Computed values

DFT-PBE run on KNiCrF6 (F-43m, cubic) finished: density ρ = 3.52 g/cm³, ΔE vs. competing phases = 29 meV/atom, cohesive energy per atom = 4.24 eV/atom
DFT-r2SCAN run on MnRhZn (P4/mmm, tetragonal) finished: density ρ = 8.85 g/cm³, cohesive energy per atom = 3.78 eV/atom, DOS(E_F) = 0.22 per eV per atom
r²SCAN+rVV10 run on SrSnF6 (R-3) finished: density ρ = 4.12 g/cm³, ΔE vs. competing phases = 32 meV/atom, cohesive energy per atom = 4.69 eV/atom
r²SCAN+rVV10 run on Rb2Cu2TiS4 (P42/mcm, tetragonal) finished: density ρ = 3.88 g/cm³, ΔE vs. competing phases = -84 meV/atom, cohesive energy per atom = 4.26 eV/atom
DFT-r2SCAN run on gamma′-TiCo3 finished: density ρ = 8.08 g/cm³, cohesive energy per atom = 4.88 eV/atom, DOS(E_F) = 0.85 per eV per atom
DFT-PBE run on Pd5Sn3 (Cmcm, orthorhombic) finished: density ρ = 10.17 g/cm³, ΔE vs. competing phases = 9 meV/atom, cohesive energy per atom = 4.03 eV/atom, DOS(E_F) = 0.54 per eV per atom
DFT-r2SCAN run on Ni3CuH2 (Cmmm, orthorhombic) finished: density ρ = 8.51 g/cm³, ΔE vs. competing phases = 29 meV/atom, cohesive energy per atom = 3.73 eV/atom, DOS(E_F) = 0.50 per eV per atom
DFT-r2SCAN run on Cs2TlAsBr6 (Fm-3m, cubic) finished: density ρ = 4.47 g/cm³, ΔE vs. competing phases = 20 meV/atom, cohesive energy per atom = 2.67 eV/atom
DFT-r2SCAN run on NbBeB (P-6m2, hexagonal) finished: density ρ = 6.20 g/cm³, cohesive energy per atom = 6.19 eV/atom, DOS(E_F) = 0.08 per eV per atom
r²SCAN+rVV10 run on RbReO2Cl4 (P1, triclinic) finished: density ρ = 3.96 g/cm³, ΔE vs. competing phases = 7 meV/atom, cohesive energy per atom = 3.93 eV/atom
DFT-r2SCAN run on CsInO2 (R-3m, rhombohedral) finished: density ρ = 6.84 g/cm³, ΔE vs. competing phases = 46 meV/atom, cohesive energy per atom = 3.82 eV/atom
DFT-r2SCAN run on K3CoO4 (I-42m, tetragonal) finished: density ρ = 2.78 g/cm³, ΔE vs. competing phases = 69 meV/atom, cohesive energy per atom = 3.68 eV/atom
DFT-r2SCAN run on Mg2ZnNi3O6 (P2/m) finished: density ρ = 5.81 g/cm³, ΔE vs. competing phases = 19 meV/atom, cohesive energy per atom = 4.83 eV/atom
DFT-PBE run on La3Ni4Zn4 (Immm) finished: density ρ = 7.32 g/cm³, ΔE vs. competing phases = 28 meV/atom, cohesive energy per atom = 3.65 eV/atom, DOS(E_F) = 0.60 per eV per atom
DFT-r2SCAN run on Cs4CdZnO4 (I222) finished: density ρ = 5.52 g/cm³, cohesive energy per atom = 2.97 eV/atom
r²SCAN+rVV10 run on Rb2LiAgPo2 (P-4m2, tetragonal) finished: density ρ = 5.69 g/cm³, ΔE vs. competing phases = 5 meV/atom, cohesive energy per atom = 2.73 eV/atom
r²SCAN+rVV10 run on Li2MgCl4 (I-42m, tetragonal) finished: density ρ = 1.86 g/cm³, ΔE vs. competing phases = 70 meV/atom, cohesive energy per atom = 3.57 eV/atom
DFT-r2SCAN run on CaPt3BeGe (P-6m2) finished: density ρ = 11.78 g/cm³, cohesive energy per atom = 5.31 eV/atom, DOS(E_F) = 0.21 per eV per atom
DFT-r2SCAN run on MnTiO4 (Pmn21, orthorhombic) finished: density ρ = 4.71 g/cm³, ΔE vs. competing phases = 14 meV/atom, cohesive energy per atom = 5.87 eV/atom
DFT-r2SCAN run on Mn2Rh4SnSb (R-3m, rhombohedral) finished: density ρ = 10.28 g/cm³, cohesive energy per atom = 4.80 eV/atom, DOS(E_F) = 0.34 per eV per atom
DFT-r2SCAN run on V2MoSnH (Ama2, orthorhombic) finished: density ρ = 8.22 g/cm³, cohesive energy per atom = 4.24 eV/atom, DOS(E_F) = 0.50 per eV per atom
DFT-r2SCAN run on RbKO2 (Imm2, orthorhombic) finished: density ρ = 3.15 g/cm³, ΔE vs. competing phases = 10 meV/atom, cohesive energy per atom = 2.96 eV/atom
DFT-PBE run on Ba3Gd2Sc2O9 (R3, rhombohedral) finished: density ρ = 6.10 g/cm³, cohesive energy per atom = 6.22 eV/atom
DFT-r2SCAN run on LiIr (P-6m2, hexagonal) finished: density ρ = 12.48 g/cm³, cohesive energy per atom = 4.61 eV/atom, DOS(E_F) = 0.54 per eV per atom